formula, symmetry, case, theory, remark, result
indium orthovanadate (1 0 0), I4₁/amd, -, DFT-r2SCAN, -, surface formation energy 0.6 J m⁻²
AuNi₂Ba₂, Immm, -, DFT-r2SCAN, -, DOS at EF with SOC 0.66 per eV per atom
Mn₂Gd₂O₅S₂, I4/mmm, -, DFT-r2SCAN, -, net magnetization 0.0 μB/atom
SnLa₄Te₂Se, P2/m, -, r2SCAN+rVV10, -, Se 4p PDOS at EF (states/eV/Se atom) 0.039
"(010)-oriented ScSi contact on (001)-oriented silicon, with aluminum substituted for silicon at the interface", -, 1.69×10¹⁴ per cm², DFT-HSE06, a nearly equal site gives another shift; the Fermi level reaches a band edge; a lone dopant may differ; an idealized interface; the same calculation in r2SCAN failed its lab check, n-type Schottky barrier ΦBn 0.10 eV; hole Schottky barrier height 1.05 eV
TaTiO₃N (1 0 1̄), P2₁/c, -, DFT-r2SCAN, -, surface formation energy 1.4 J m⁻²
Mo₂WS₆, P3m1, holes, r2SCAN + SOC, "The undoped crystal's own electrons and holes change the coefficient by 10 μV/K or more up to 10¹⁸ per cm³ at 900 K, and the second set's often at heavier doping and lower temperature too. Those values hang on the gap, and on giving electrons and holes the same relaxation time. r2SCAN usually makes a gap too narrow. HSE06 gives these bands a gap of 1.45 eV", thermoelectric power (TEP) at 600 K with doping of 1e+18 per cubic centimetre 547 uV/K; thermoelectric power (TEP) at 600 K with doping of 1e+19 per cubic centimetre 350 uV/K; thermoelectric power (TEP) at 600 K with doping of 1e+20 per cubic centimetre 167 uV/K; thermoelectric power (TEP) at 600 K with doping of 1e+21 per cubic centimetre 55 uV/K
La₂AsTe, R3̄m, -1% biaxial strain in the (11-20) plane, DFT-r2SCAN, without LO-TO splitting, highest phonon wavenumber at q = 0 (without LO–TO splitting) 177 cm^-1
"tetragonal AgGaSe₂(103)/tetragonal AgAlSe₂(103) heterointerface, fit 4", -, -, r2SCAN+rVV10 with HSE06 band edges, not checked against measurements, valence band step from AgAlSe₂ to AgGaSe₂ 0.30 eV; conduction band step from AgAlSe₂ to AgGaSe₂ -0.63 eV
PtCdBi₂O₆, R3, -, DFT-HSE06, -, calculated electronic band gap 2.1 eV
Ce(SO4)2·4H2O, Fddd, -, r2SCAN+rVV10, -, n(S 3p) per atom summed over filled states 1.2; VBM-referenced center of mass of the occupied S 3p partial DOS -5.85 eV; n(O 2p) per atom summed over filled states 4.9; VBM-referenced center of mass of the occupied O 2p partial DOS -2.93 eV
Y₄Si₂O₇S₃, I4₁/amd, "nitrogen replacing oxygen (NO), site 8e at 0 0.25 0.15", r2SCAN with HSE06 band edges, further charges may be stable, no. of unpaired electrons for defect charge +1 0.00; no. of unpaired electrons for defect charge 0 1; no. of unpaired electrons for defect charge -1 0.00